Computed values

- SnIn5Mg6 in Cmmm, No. 65: r²SCAN In 5s projected DOS at the Fermi level (states/eV per In atom) 0.083, In 5p projected DOS at the Fermi level (states/eV per In atom) 0.38, Sn 5s projected DOS at the Fermi level (states/eV per Sn atom) 0.072, Sn 5p projected DOS at the Fermi level (states/eV per Sn atom) 0.36
- La2Ag3 in Fdd2: r²SCAN La 5d projected DOS at the Fermi level (states/eV per La atom) 1.76, La 4f projected DOS at the Fermi level (states/eV per La atom) 0.16, Ag 4d projected DOS at the Fermi level (states/eV per Ag atom) 0.063
- Sr2MgRh4Sn3 in P-4m2: r²SCAN Sr 4d projected DOS at the Fermi level (states/eV per Sr atom) 0.35, Rh 4d projected DOS at the Fermi level (states/eV per Rh atom) 0.41, Sn 5s projected DOS at the Fermi level (states/eV per Sn atom) 0.051, Sn 5p projected DOS at the Fermi level (states/eV per Sn atom) 0.41
- Mo6VTa in P4/mmm, No. 123: r²SCAN Ta 5d projected DOS at the Fermi level (states/eV per Ta atom) 0.25, V 3d projected DOS at the Fermi level (states/eV per V atom) 0.44, Mo 4d projected DOS at the Fermi level (states/eV per Mo atom) 0.41
- Rh3LaP in I4mm, No. 107: r²SCAN La 5d projected DOS at the Fermi level (states/eV per La atom) 0.21, La 4f projected DOS at the Fermi level (states/eV per La atom) 0.070, Rh 4d projected DOS at the Fermi level (states/eV per Rh atom) 0.54, P 3p projected DOS at the Fermi level (states/eV per P atom) 0.25
- PtCs3P2 in C2/c, No. 15: r²SCAN+rVV10 Pt 5d projected DOS at the Fermi level (states/eV per Pt atom) 0.14, P 3p projected DOS at the Fermi level (states/eV per P atom) 0.23
- ordered Sr0.25Ca0.75RuO3 in Pm, No. 6: r²SCAN Sr 4d projected DOS at the Fermi level (states/eV per Sr atom) 0.027, Ca 3d projected DOS at the Fermi level (states/eV per Ca atom) 0.028, Ru 4d projected DOS at the Fermi level (states/eV per Ru atom) 1.15, O 2p projected DOS at the Fermi level (states/eV per O atom) 0.16
- Zr3NiPd3As4 in Pm: r²SCAN Zr 4d projected DOS at the Fermi level (states/eV per Zr atom) 0.22, Ni 3d projected DOS at the Fermi level (states/eV per Ni atom) 0.15, Pd 4d projected DOS at the Fermi level (states/eV per Pd atom) 0.068, As 4s projected DOS at the Fermi level (states/eV per As atom) 0.004, As 4p projected DOS at the Fermi level (states/eV per As atom) 0.062
- AuMgSc2 in P4/mmm, No. 123: r²SCAN Sc 3d projected DOS at the Fermi level (states/eV per Sc atom) 0.35, Au 5d projected DOS at the Fermi level (states/eV per Au atom) 0.065
- Ag6PdCa2 in C2/m, No. 12: r²SCAN Ca 3d projected DOS at the Fermi level (states/eV per Ca atom) 0.37, Pd 4d projected DOS at the Fermi level (states/eV per Pd atom) 0.14, Ag 4d projected DOS at the Fermi level (states/eV per Ag atom) 0.034
- Ga2PdSrSi in Imm2, No. 44: r²SCAN Sr 4d projected DOS at the Fermi level (states/eV per Sr atom) 0.30, Pd 4d projected DOS at the Fermi level (states/eV per Pd atom) 0.21, Ga 4s projected DOS at the Fermi level (states/eV per Ga atom) 0.034, Ga 4p projected DOS at the Fermi level (states/eV per Ga atom) 0.23, Si 3p projected DOS at the Fermi level (states/eV per Si atom) 0.26
- Ir2Hf3Si3 in Cmcm, No. 63: r²SCAN Hf 5d projected DOS at the Fermi level (states/eV per Hf atom) 0.79, Ir 5d projected DOS at the Fermi level (states/eV per Ir atom) 0.49, Si 3p projected DOS at the Fermi level (states/eV per Si atom) 0.15
- Au3Pd12Mo in P4/mmm, No. 123: r²SCAN Mo 4d projected DOS at the Fermi level (states/eV per Mo atom) 1.67, Pd 4d projected DOS at the Fermi level (states/eV per Pd atom) 0.89, Au 5d projected DOS at the Fermi level (states/eV per Au atom) 0.22
- SnRh4La2Sb3 in P-4m2, No. 115: r²SCAN Sb 5p projected DOS at the Fermi level (states/eV per Sb atom) 0.32
- Ru4Rh4Pt in I4/mmm: r²SCAN Ru 4d projected DOS at the Fermi level (states/eV per Ru atom) 0.97, Rh 4d projected DOS at the Fermi level (states/eV per Rh atom) 0.88, Pt 5d projected DOS at the Fermi level (states/eV per Pt atom) 0.40
- AlZn2PdLa in Imm2, No. 44: r²SCAN La 5d projected DOS at the Fermi level (states/eV per La atom) 1.19, La 4f projected DOS at the Fermi level (states/eV per La atom) 0.13, Pd 4d projected DOS at the Fermi level (states/eV per Pd atom) 0.25, Zn 3d projected DOS at the Fermi level (states/eV per Zn atom) 0.014, Al 3p projected DOS at the Fermi level (states/eV per Al atom) 0.84
- ScRhSi3 in Cmmm: r²SCAN Sc 3d projected DOS at the Fermi level (states/eV per Sc atom) 0.71, Rh 4d projected DOS at the Fermi level (states/eV per Rh atom) 0.35, Si 3p projected DOS at the Fermi level (states/eV per Si atom) 0.23
- Ta12Cr in R-3m: r²SCAN Ta 5d projected DOS at the Fermi level (states/eV per Ta atom) 0.50, Cr 3d projected DOS at the Fermi level (states/eV per Cr atom) 0.66
- AlCuSc4 in Cm, No. 8: r²SCAN Sc 3d projected DOS at the Fermi level (states/eV per Sc atom) 0.66, Cu 3d projected DOS at the Fermi level (states/eV per Cu atom) 0.082, Al 3p projected DOS at the Fermi level (states/eV per Al atom) 0.25
- NiCu2Au8 in C2/m: r²SCAN Ni 3d projected DOS at the Fermi level (states/eV per Ni atom) 1.31, Cu 3d projected DOS at the Fermi level (states/eV per Cu atom) 0.098, Au 5d projected DOS at the Fermi level (states/eV per Au atom) 0.089
- SrGa3Al in I4mm: r²SCAN Sr 4d projected DOS at the Fermi level (states/eV per Sr atom) 0.15, Ga 4s projected DOS at the Fermi level (states/eV per Ga atom) 0.042, Ga 4p projected DOS at the Fermi level (states/eV per Ga atom) 0.16, Al 3p projected DOS at the Fermi level (states/eV per Al atom) 0.19
- Cu9Y3Ba6O20 in P-1, No. 2: r²SCAN Ba 5d projected DOS at the Fermi level (states/eV per Ba atom) 0.027, Y 4d projected DOS at the Fermi level (states/eV per Y atom) 0.004, Cu 3d projected DOS at the Fermi level (states/eV per Cu atom) 0.21, O 2p projected DOS at the Fermi level (states/eV per O atom) 0.14
- Al4Ga2Zn in P21/m, No. 11: r²SCAN Zn 3d projected DOS at the Fermi level (states/eV per Zn atom) 0.013, Ga 4s projected DOS at the Fermi level (states/eV per Ga atom) 0.086, Ga 4p projected DOS at the Fermi level (states/eV per Ga atom) 0.31, Al 3p projected DOS at the Fermi level (states/eV per Al atom) 0.27
- Hf4O in R-3, No. 148: r²SCAN Hf 5d projected DOS at the Fermi level (states/eV per Hf atom) 0.26, O 2p projected DOS at the Fermi level (states/eV per O atom) 0.015